Calculated properties

Within vdW-DF3-opt2, Pd₅PbP (space group P4/mmm) is found to have a cell volume V (Z = 1) of 113.3 Å³ and a volume per atom of 16.18 Å³. Within r2SCAN meta-GGA, YSc₃Ni₄ (space group R-3m) is found to have a cell volume V (hexagonal axes) of 397.4 Å³ and a number of formula units Z of 3.